tetragonal Ti3Fe2Co (P4/mmm)
functional: DFT (r2SCAN)
principal component of the electric field gradient at the iron site: 0.25 ×10²¹ V/m²
EFG asymmetry parameter η at the Fe site: 0.00
principal component of the electric field gradient at the cobalt site: -0.49 ×10²¹ V/m²
EFG asymmetry parameter η at the Co site: 0.00
magnitude of the Co quadrupole coupling constant: 4.98 MHz
highest nuclear quadrupole resonance frequency of cobalt: 1.07 MHz